{"formula": "Zn5CdMgS7", "sg": "R3m, No. 160", "xc": "r2SCAN+D3(BJ)", "volume of the conventional unit cell (hexagonal axes, Z = 3) [Å³]": 858.6}
{"formula": "Al3PtCo2", "sg": "P4/mmm, No. 123", "xc": "r²SCAN", "volume of the conventional unit cell (6 atoms) [Å³]": 73.81, "volume per atom [Å³]": 12.30}
{"formula": "BiCaO2I", "sg": "Cmcm, No. 63", "xc": "SevenNet-l3i5 (machine-learned potential)", "volume of the conventional unit cell [Å³]": 446.6, "number of formula units Z": 4}
{"formula": "TaVO4", "sg": "I-4m2, No. 119", "xc": "SevenNet-l3i5 (machine-learned potential)", "volume of the conventional unit cell [Å³]": 153.3, "number of atoms in the cell": 12}
{"formula": "Ag2YBiS4", "sg": "P3m1", "xc": "PBE", "volume of the conventional unit cell [Å³]": 194.6, "number of atoms in the cell": 8, "volume per atom [Å³]": 24.33}
{"formula": "MoScSi", "sg": "P-62m, No. 189", "xc": "r²SCAN", "volume of the conventional unit cell (9 atoms) [Å³]": 151.4}
{"formula": "cubic perovskite AlYO3", "xc": "MS2", "volume of the conventional unit cell [Å³]": 49.73, "number of atoms in the cell": 5, "volume per atom [Å³]": 9.947}
{"formula": "InScN2", "sg": "R3m, No. 160", "xc": "PET-OMat-S (machine-learned potential)", "volume of the conventional unit cell (hexagonal axes) [Å³]": 184.3, "number of formula units Z": 3}